r²SCAN predicts that orthorhombic AlV12As3 [#47] has a plasma frequency ω_p of 2.63 eV, a r.m.s. Fermi speed of 1.74 ×10⁵ m/s, a product of resistivity and mean free path of 14.4 ×10⁻¹⁶ Ω m², a smallest principal plasma frequency of 2.48 eV, a highest plasma frequency ω_p in any direction of 2.85 eV and a best-axis ρλ of 13.5 ×10⁻¹⁶ Ω m². r²SCAN with HSE06 band edges gives antisite Be on the Si sublattice (Be(Si)) in wurtzite-derived beryllium silicon nitride a photoluminescence linewidth at 300 K for recombination of a conduction-band electron with the defect in charge state -1 of 0.75 eV. LDA predicts that Sr3BiO6 [R-3] has a calculated bandgap energy of 0.00 eV. r²SCAN predicts that orthorhombic Ga4La2O9 [#55] has a calculated bandgap energy of 3.49 eV. harmonic phonons (r²SCAN, with PBEsol+U's Born charges) gives orthorhombic TiNi5Li2O8 [#71] a softest optical mode frequency at the Γ point (r2SCAN, negative for an unstable mode) of 149 cm⁻¹, a max. phonon frequency at q = 0 (r2SCAN, without NAC) of 601 cm⁻¹, a min. cell-doubling phonon freq. (r2SCAN, imaginary as negative) of 106 cm⁻¹, a r2SCAN imaginary soft-mode frequency (most negative value, 0 if none) of 0 cm⁻¹, a highest phonon frequency calculated with r2SCAN of 641 cm⁻¹ and a mode-averaged phonon frequency ω_avg from the r2SCAN meta-GGA of 338 cm⁻¹. r²SCAN+U predicts that GeV(BO3)2 [R-3] has a magnetic moment per atom of 0.00 Bohr magnetons per atom. r²SCAN gives tetragonal Sn4VMg [#140] a plasma frequency ω_p of 4.39 eV, a r.m.s. Fermi speed of 6.53 ×10⁵ m/s, a product of resistivity and mean free path of 17.8 ×10⁻¹⁶ Ω m², a smallest principal plasma frequency of 3.81 eV, a highest plasma frequency ω_p in any direction of 5.37 eV and a best-axis ρλ of 13.0 ×10⁻¹⁶ Ω m². r²SCAN+U gives rhombohedral FeZn2SbO6 [#146] a paramagnetic Curie–Weiss temperature of -60 K.